Computed values

HSE06 hybrid DFT run on monoclinic HfO2 (P21/c), interstitial N next to interstitial N finished: metastable transition level above valence band (+5/+4) = 0.22 eV, metastable transition level below conduction band (+5/+4) = 5.47 eV, metastable transition level above valence band (+4/+3) = 1.76 eV, metastable transition level below conduction band (+4/+3) = 3.93 eV, metastable transition level above valence band (+3/+2) = 0.28 eV, metastable transition level below conduction band (+3/+2) = 5.41 eV